DFT results

* RbAuCO3 in Cmmm: HSE06+D3 unit cell volume 380.9 Å³, number of atoms in the cell 24
* GaAl5As6 in Pmm2: RPBE unit cell volume (Z = 1) 290.4 Å³
* tungsten(IV) oxide in I4/mmm: r2SCAN+rVV10 cell volume V (6 atoms) 58.56 Å³, volume per atom 9.760 Å³
* Ge2SiSe4 in Pc: DFT (r2SCAN) unit cell volume 409.2 Å³, number of atoms in the cell 14
* La16CuNi7O32 in P-1: r2SCAN+U cell volume 765.0 Å³, number of atoms in the cell 56
* ordered ZnSe0.2Te0.8 in I-4: PET-OMat-S+D3(BJ) (machine-learned potential) unit cell volume (20 atoms) 540.4 Å³, volume per atom 27.02 Å³
* Ag3AuAl in Cm: DFT (PBEsol) conventional cell volume 163.9 Å³, number of atoms in the cell 10
* GaInBP3 in P3m1: DFT (PBEsol) unit cell volume 112.6 Å³, number of atoms in the cell 6
* Ta2WTiC2 in Pm: DFT (r2SCAN) conventional cell volume 79.01 Å³, number of atoms in the cell 6, volume per atom 13.17 Å³
* CsAcNb2O7 in P4/mmm: DFT (r2SCAN) unit-cell volume (Z = 1) 176.2 Å³, volume per atom 16.02 Å³
* TiTa2W3 in P2/m: BEEF-vdW unit cell volume (Z = 1) 101.0 Å³, volume per atom 16.83 Å³
* Ti2CO2 in I-4m2: LDA+U conventional cell volume (Z = 2) 120.1 Å³
* SrRhCu2 in R3m: DFT (r2SCAN) conventional cell volume (hexagonal axes) 243.2 Å³, number of atoms in the cell 12
* ordered Hf0.5Ti0.5O2 in P21/m: DFT (PBEsol) volume of the conventional unit cell 127.1 Å³, number of atoms in the cell 12
* zinc-blende SiGe in F-43m: DFT (PBEsol) volume of the conventional unit cell 170.0 Å³, number of formula units Z 4
* HfTaSe2Te2 in Pm: PBE+D3(BJ) unit-cell volume (6 atoms) 147.4 Å³, volume per atom 24.57 Å³
* PbCd4Te5 in Imm2: DFT-LDA volume of the unit cell (20 atoms) 710.7 Å³, volume per atom 35.54 Å³
* Ca3Sc2(SeO3)6 in R-3c: DFT (r2SCAN) conventional cell volume (hexagonal axes) 2580 Å³, number of atoms in the cell 174
* Cd2SeTe in P3m1: DFT (r2SCAN) unit cell volume 128.1 Å³, number of atoms in the cell 4
* MgZn3S2Se2 in Amm2: DFT-LDA conventional cell volume (16 atoms) 332.4 Å³
* Sc2BiFeO6 in Cm: PET-OMat-S (machine-learned potential) unit cell volume (20 atoms) 359.5 Å³
* sodium hexafluorotantalate in P42/mcm: SevenNet-0 (machine-learned potential) volume of the conventional unit cell 235.6 Å³, number of formula units Z 2
* In3GaN4 in P63mc: GFN1-xTB (tight binding) conventional cell volume 257.1 Å³, number of atoms in the cell 16
* LiAl(CO3)2·10H2O in P-1: r2SCAN+rVV10 cell volume 288.4 Å³, number of formula units Z 1
* MgCd3O4 in Cmmm: hybrid DFT (HSE06) cell volume 194.9 Å³, number of formula units Z 2
* CaAgSb in Pnma: PBEsol0 unit cell volume (12 atoms) 290.1 Å³
* FeCr2Te4 in C2/m: DFT (PBEsol) volume of the unit cell (14 atoms) 292.4 Å³
* BaSrAl2Nb2O10 in C2: DFT (PBEsol) unit-cell volume 435.7 Å³, number of formula units Z 2
* MnCoNi2 in Pmmm: SevenNet-0 (machine-learned potential) conventional cell volume 44.46 Å³, number of formula units Z 1
* Al3SbAs2 in Cmc21: PET-MAD-S 1.6 (machine-learned potential) unit cell volume (Z = 4) 599.9 Å³, volume per atom 25.00 Å³
* Ba2N2I in C2/c: BEEF-vdW unit cell volume 564.4 Å³, number of formula units Z 4
* Ag9Al5Zn in R3: PET-OMAD-S (machine-learned potential) unit-cell volume (hexagonal axes, 45 atoms) 785.3 Å³